First-principles data

AuCu3-type NpPd3(110) slab, a half-occupied layer of Pd termination above NpPd
functional: r²SCAN
shift of the outer Pd atoms toward the vacuum, relative to the slab midplane: -0.25 angstrom

AgNbTeO6 in P-31c, holes
functional: HSE06 with spin–orbit coupling
Seebeck coefficient (1e+18 cm⁻³ doping, 900 K): 806 μV K⁻¹
Seebeck coefficient (1e+19 cm⁻³ doping, 900 K): 607 μV K⁻¹
Seebeck coefficient (1e+20 cm⁻³ doping, 900 K): 409 μV K⁻¹
Seebeck coefficient (1e+21 cm⁻³ doping, 900 K): 214 μV K⁻¹

CuAlSe2(101)/InN(11-20) interface
functional: r²SCAN+rVV10
work of separation per unit area: 1.34 J m⁻²
closest atomic contact across the interface: 1.82 angstrom
interface dipole Δ: 0.36 eV

Ca3Mg2Pd4 in C2/m
functional: r²SCAN
bulk elastic modulus: 57 GPa

Ba3Mg2Zn4 in C2/m
functional: r²SCAN
mean Bader effective charge Q_B of Ba: 1.10 e
mean Bader effective charge Q_B of Mg: 0.96 e
mean Bader effective charge Q_B of Zn: -1.30 e

LiAgAt2 in P3m1
functional: r²SCAN+rVV10
calculated E_gap: 1.71 eV

Mn2FeWO6 in P1
functional: r²SCAN+U
vibrational contribution to the free energy at 50 K: 61 meV atom⁻¹
vibrational contribution to the free energy at 100 K: 59 meV atom⁻¹
vibrational contribution to the free energy at 200 K: 49 meV atom⁻¹
vibrational contribution to the free energy at 298 K: 31 meV atom⁻¹
vibrational contribution to the free energy at 600 K: -62 meV atom⁻¹
vibrational contribution to the free energy at 1000 K: -241 meV atom⁻¹

CdBeS2 in Pna2_1
functional: r²SCAN
elastic stiffness constant C11: 116 GPa
elastic stiffness constant C12: 58.2 GPa
elastic stiffness constant C13: 41.7 GPa
elastic stiffness constant C22: 127 GPa
elastic stiffness constant C23: 51.2 GPa
elastic stiffness constant C33: 145 GPa

RbTlCl2 in P4/mmm
functional: r²SCAN+rVV10
E_f: -1.75 eV per atom

Sc7NiCl12 in R-3, neutral interstitial scandium, pure-element reservoirs, 40-atom supercell
functional: optPBE-vdW
remark: doubtful: it includes the strain energy of another functional's geometry
defect formation enthalpy ΔH_f: 1.18 eV

La6GeP2S3 in C2/m
functional: r²SCAN+rVV10
occupied Ge 4p band centre relative to E_F: -1.23 eV
number of electrons in occupied 3p states per P atom: 3.8
occupied P 3p band centre relative to E_F: -2.49 eV
number of electrons in occupied 3p states per S atom: 4.6
occupied S 3p band centre relative to E_F: -4.26 eV

SrSc2Pd9 in R-3m
functional: r²SCAN
ε′(633 nm): -6.5
imaginary part of the relative permittivity at 633 nm: 20

SiTeS in P2_1/c
functional: AMSET without the carriers' screening of phonons (r²SCAN's bands fitted to HSE06's, with spin-orbit coupling)
Seebeck coefficient calculated with AMSET at 600 K and an electron concentration of 10¹⁹ cm⁻³: -465 μV K⁻¹
Fröhlich scattering rate for electrons in the pristine material at 600 K: 81.9 per ps

Ni3SnN in Pm-3m
functional: r²SCAN
E_f: -0.01 eV per atom

BaMnTaO5 in P-1
functional: r²SCAN+U
E_f: -2.94 eV per atom

Rb3Dy2YS6 in C2/m
functional: r²SCAN+rVV10 shifted to the HSE06 gap
n(589 nm, E ⊥ ab): 2.17
refractive index along the a axis at 589 nm: 2.28
refractive index n_b at 589 nm: 2.28

LaPd2 in P6/mmm
functional: r²SCAN
number of electrons in occupied 5d states per La atom: 1.8
occupied La 5d band centre relative to E_F: -2.59 eV
number of electrons in occupied 4f states per La atom: 0.2
occupied La 4f band centre relative to E_F: -2.25 eV
number of electrons in occupied 4d states per Pd atom: 9.3
occupied Pd 4d band centre relative to E_F: -2.91 eV

BaAg2SnSe4 in I222, fluorine on the selenium site
functional: HSE
remark: further charges may be stable
transition level ε(+/-) measured from the VBM: 0.18 eV
transition level ε(+/-) measured down from the CBM: 0.68 eV

HfCo7 in P4/mmm
functional: r²SCAN with spin–orbit coupling
magnetic polarization J (spin only): 1.28 T
measured: HfCo7 (orthorhombic): saturation magnetisation 1.08 T

RbNaUCl6 in P-31c
functional: HSE
calculated E_gap: 3.33 eV

Al2S3 in C2/m, -3% biaxial strain in the (001) plane
functional: r²SCAN+D3(BJ)
remark: without LO-TO splitting
top zone-centre optical mode: 575 cm^-1

Mg4CdTe5 in P3m1
functional: r²SCAN
powder SHG coefficient: 9.04 pm/V
maximum second-order NLO coefficient d for co-polarized fundamental and SH waves: 14.6 pm/V
Miller's delta: 0.109 pm/V

amorphous titanium tantalum niobium oxide (Ti0.6Ta0.21Nb0.19O2.2)
functional: r²SCAN+rVV10
remark: a learned potential made the glass
minimum thermal conductivity at 300 K (Cahill-Pohl model): 1.0 W/(m K)
Cahill-Pohl minimum thermal conductivity at high temperature: 1.1 W/(m K)
v_L: 5.31 km/s
shear sound velocity: 2.86 km/s

β-YAl3 in R-3m
functional: r²SCAN
L* value: 82
CIELAB a*: 0.00
CIELAB yellow-blue coordinate b*: -3
C* value in CIELAB color space: 3